First-principles data

formula & symmetry & functional & Ni 3d PDOS at E$_F$ (states/eV/Ni atom) & Co 3d PDOS at E$_F$ (states/eV/Co atom) & Rh 4d PDOS at E$_F$ (states/eV/Rh atom) & O 2p PDOS at E$_F$ (states/eV/O atom) \\
\hline
Co$_2$NiO$_6$Rh & No. 146 & r²SCAN+U & 0.094 & 0.20 & 1.24 & 0.23 \\